| Crystal | Symmetry | System | Method | Remark | Volume [Å³/atom] |
|---|---|---|---|---|---|
| PbBiO2Br | Cmcm | - | r2SCAN | - | 20.9 |
| Ni15Sn4Ti | No. 123 | - | r2SCAN | - | 12.3 |
| Ag3Gd3Ge2Si | No. 189 | - | r2SCAN | - | 20.8 |
| CsCuK4O2Se | No. 123 | - | PBEsol | - | 28.4 |
| Ga3Mg2Ru | No. 166 | biaxially strained by -2% in the (0001) plane | r2SCAN | - | 15.9 |
| Pd2Pt2NiCu3 | P4/mmm | 2 + 2 superlattice | SevenNet-0 (machine-learned potential) | - | 13.8 |
| AuClTe | No. 14 | - | r2SCAN+rVV10 | - | 26.9 |
| Ba15Ir4Lu15O45Sc | No. 1 | - | r2SCAN | - | 15.4 |
| FrPaZrTe5 | Pmma | - | r2SCAN+rVV10 | - | 35.2 |
| BaNi4Si4Sr3 | No. 107 | - | HSE06 | - | 24.5 |
| AlSi2Sr | No. 62 | - | r2SCAN | - | 21.9 |
| Cu7Zn2 | No. 189 | - | r2SCAN | - | 11.9 |
| Ag2Cl6CuNa | No. 1 | - | r2SCAN | - | 23.1 |
| RuTi2 | No. 139 | - | PBEsol | doubtful: it relaxed to a cell whose proportions differ from the given one's by over 8% | 14.8 |
| As2B4GaP2Sb | No. 1 | - | MS-B86bl | - | 15.3 |
| Al4BGaP6 | No. 8 | - | r2SCAN | - | 18.9 |